Calculations on CsFeMo₂O₈ [P3̄m1, no. 164] with r²SCAN+U yield a calculated direct band gap of 2.93 eV. With r²SCAN, we obtain for Au₂Co₂Y₅ [P1̄, no. 2] an average QTAIM atomic volume of Y of 17.1 Å3, an average QTAIM atomic volume of Co of 26.9 Å3 and an average QTAIM atomic volume of Au of 34.6 Å3. Calculations on Mg₂Ni₃Pt₃ [Pmmm, no. 47] with SevenNet-0 (machine-learned potential) yield a ΔHf of -0.37 eV/atom. As measured, TlI (Cmcm) has a density of 7.09 g/cm³ (specific gravity) and a bulk modulus of 17.1 GPa. With r²SCAN+rVV10, we obtain for yellow thallium iodide a shear modulus G of 8.5 GPa, an E of 22.1 GPa, a Poisson ratio of 0.31, a theoretical density of 7.20 g/cc, a bulk modulus under hydrostatic loading of 18.9 GPa and an AU of 2.9. Calculations on O₄PtZn₂ [P4₁22, no. 91] with r²SCAN yield a ΔHf of -1.23 eV/atom. With r²SCAN shifted to the HSE06 gap with spin–orbit coupling, we obtain for F₄Fr₂Pb [I4/mmm, no. 139] a direct absorption onset at α = 1 μm⁻¹ of 3.77 eV, a calculated onset energy in excess of the band gap Eg of 0.05 eV, a direct absorption onset at α = 10 μm⁻¹ of 5.03 eV, a direct absorption coefficient at 589 nm of 0.00 per μm and a limiting efficiency of a 0.5-micrometre-thick solar cell based on the direct absorption spectrum of 0.3 %. Calculations on ScIn2CrO6 [R3] with r²SCAN+U yield a ΔHf of -2.50 eV/atom. Calculations on ordered CuI₀.₅Cl₁.₅ [Pm, no. 6] with r²SCAN+U+rVV10 yield a principal component of the electric field gradient at the iodine site of -53.1 ×10²¹ V/m², a quadrupole asymmetry parameter for iodine of 0.44, an absolute value of eQV_zz/h at the iodine nucleus of 883 MHz and a highest NQR transition frequency for I of 256 MHz.